compound & space group & theory & result \\
\hline
Ga$_2$InSb$_2$As & I$\bar{4}$m2, No. 119 & DFT (PBE) & conventional cell volume 359.0 Å³; number of atoms in the cell 12 \\
Ac$_3$La$_2$N$_4$ & P$\bar{3}$m1, No. 164 & r²SCAN+rVV10 & unit cell volume (9 atoms) 201.6 Å³ \\
HfONH & Pnma, No. 62 & r²SCANh & unit cell volume (Z = 4) 149.4 Å³ \\
Sn$_3$Zn$_2$O$_8$ & P4$_3$32, No. 212 & DFT (r2SCAN) & volume of the conventional unit cell 647.9 Å³; number of formula units Z 4 \\
La4AgIn & P21/m & DFT (r2SCAN) & volume of the unit cell (12 atoms) 385.8 Å³ \\
VWTi$_2$Si$_4$ & Pmmm, No. 47 & PET-OMAD-S (machine-learned potential) & unit cell volume 111.1 Å³; number of formula units Z 1 \\
ordered Mg$_{0.5}$Zn$_{0.5}$Te & P$\bar{4}$m2, No. 115 & r²SCAN+rVV10 & volume of the unit cell 122.8 Å³; number of atoms in the cell 4; volume per atom 30.71 Å³ \\
CoPd5 & P-62m & r²SCAN+rVV10 & unit cell volume (Z = 1) 85.79 Å³ \\